Calculated properties

formula; space group; method; remark; result
Se; P3121; r2SCAN+D3(BJ); doubtful: it relaxed to a cell whose proportions differ from the given one's by over 8%; unit cell volume (3 atoms) 81.34 Å³
Y2RhSi; Amm2; LDA; -; unit cell volume (8 atoms) 164.8 Å³
Sn3Bi2; R-3m; r2SCAN+rVV10; -; volume of the conventional unit cell (hexagonal axes, 120 atoms) 3725 Å³
GaNbSbO5; Pbam; r2SCAN+rVV10; -; "unit cell volume (32 atoms) 395.5 Å³; volume per atom 12.36 Å³"
Mg3HgTe4; P-43m; r²SCAN; -; "unit cell volume 273.6 Å³; number of formula units Z 1"
Sr2Au3In; Fmmm; r²SCAN; -; "unit cell volume 1277 Å³; number of atoms in the cell 48"
Ca5P3; Cmcm; r2SCAN+rVV10; -; "unit cell volume 1054 Å³; number of formula units Z 4"
SrNiF6; R-3m; PBEsol+U; -; "volume of the conventional unit cell (hexagonal axes) 292.4 Å³; number of atoms in the cell 24"
NaAuS2; Cmcm; PET-OMat-S (machine-learned potential); -; unit-cell volume (16 atoms) 427.9 Å³
X2-Y2SiO5; C2/c; r²SCAN; -; conventional cell volume (64 atoms) 858.6 Å³
Ca2Mg2AsS2Cl; Imm2; r²SCAN; -; "cell volume V 349.5 Å³; number of atoms in the cell 16"
MoOs3; Pmmn; GGA-PBEsol; -; "unit-cell volume 113.7 Å³; number of formula units Z 2"
CdZn7Te8; R3m; PET-OMAD-S (machine-learned potential); -; "unit-cell volume (hexagonal axes) 1380 Å³; number of atoms in the cell 48"
Y3Zr2Pt3; P63/mcm; r²SCAN; -; "unit-cell volume 356.6 Å³; number of formula units Z 2; volume per atom 22.29 Å³"
C30H28B2N2O4; P-1; r2SCAN+rVV10; -; "unit-cell volume 581.5 Å³; number of formula units Z 1"
ThReOsP2; I-4m2; r²SCAN; -; "conventional cell volume 170.7 Å³; number of atoms in the cell 10"